DFT results

Within GGA-PBEsol, TaNi6In (No. 187) is found to have a unit-cell volume of 96.89 Å³ and a number of formula units Z of 1.

Within HSE, Be2ZnCd3Te6 (No. 1) is found to have a unit-cell volume of 351.6 Å³, a number of formula units Z of 1 and a volume per atom of 29.30 Å³.

NiAu2Sn2 (No. 187) was studied in r2SCAN-L, where its unit-cell volume (5 atoms) equals 98.36 Å³.

Within LDA, 1T-SnSe2 (No. 164) is found to have a unit-cell volume of 73.98 Å³, a number of formula units Z of 1 and a volume per atom of 24.66 Å³.